Simulation summary

PBEsol predicts that WMn₃Zn₄ in P4/mmm has a cell volume (Z = 1) of 106.8 Å³.
SevenNet-l3i5 (machine-learned potential) gives LaIn₂ScO₆ in P1 a cell volume (20 atoms) of 288.6 Å³ and a volume per atom of 14.43 Å³.